With r2SCAN+U, we obtain for orthorhombic Br4Li2Ni (Cmmm) an electron mass (along c) of 1.7 m_e and an electron mass (along a) of 4.2 m_e.
Calculations on orthorhombic AcAl3O7Sr (Cmm2) with r2SCAN yield an electron mass (along a) of 0.41 m_e, an electron mass (along b) of 0.42 m_e and an electron mass (along c) of 0.43 m_e.
With r2SCAN+U, we obtain for ilmenite-type manganese metastannate an electron mass (in the ab plane) of 0.29 m_e and an electron mass (along c) of 0.32 m_e.
Calculations on orthorhombic Co2O3Rb2 (Pnma) with r2SCAN+U yield an electron mass (along b) of 0.77 m_e, an electron mass (along a) of 0.80 m_e and an electron mass (along c) of 0.90 m_e.
With r2SCAN+U+rVV10, we obtain for C6H12CaMnO12 (C2/c) an electron mass (along a) of 1.1 m_e, an electron mass (along b) of 1.5 m_e and an electron mass (normal to the ab plane) of 3.8 m_e.
With r2SCAN, we obtain for monoclinic AgF2O2V (P21/m) an electron mass (along b) of 0.92 m_e and an electron mass (along a) of 8.5 m_e.
With r2SCAN, we obtain for monoclinic O5Pb2W (C2/m) an electron mass (at 5° from the normal to the ab plane) of 0.67 m_e, an electron mass (along b) of 0.77 m_e and an electron mass (at 5° from a) of 2.2 m_e.
With r2SCAN+rVV10, we obtain for orthorhombic Ag3Se2TaTe2 (Cmm2) an electron mass (along a) of 0.76 m_e, an electron mass (along b) of 1.2 m_e and an electron mass (along c) of 1.8 m_e.
With r2SCAN, we obtain for monoclinic H2Li2SSe (Pm) an electron mass (along a) of 0.22 m_e, an electron mass (normal to the ab plane) of 1.1 m_e and an electron mass (along b) of 1.2 m_e.
Calculations on SrNbSi2O7 (C2) with r2SCAN yield an electron mass (at 17° from the normal to the ab plane) of 3.7 m_e, an electron mass (along b) of 6.2 m_e and an electron mass (at 17° from a) of 16 m_e.
With r2SCAN, we obtain for Sr2ZrTiO6 (P4mm) an electron mass (in the ab plane) of 0.52 m_e.
With r2SCAN+rVV10, we obtain for t-barium tetrafluorostannate an electron mass (in the ab plane) of 0.45 m_e and an electron mass (along c) of 19 m_e.
Calculations on Cs2NbCl5F (I4mm) with r2SCAN+rVV10 yield an electron mass (in the ab plane) of 5.9 m_e and an electron mass (along c) of 3.1 m_e.
With r2SCAN+rVV10, we obtain for C12H16N4NiO4S (C2/c) an electron mass (at 11° from c) of 6.8 m_e, an electron mass (at 11° from the normal to the bc plane) of 12 m_e and an electron mass (along b) of 26 m_e.
With r2SCAN+rVV10, we obtain for triclinic C13H20BrNO2 (P-1) an electron mass (at 15° from [110]) of 4.0 m_e and an electron mass (at 11° from [1−10]) of 5.8 m_e.
With r2SCAN+rVV10, we obtain for tetragonal AsCuIn2Te2 (I-4m2) an electron mass (in the ab plane) of 0.033 m_e and an electron mass (along c) of 0.037 m_e.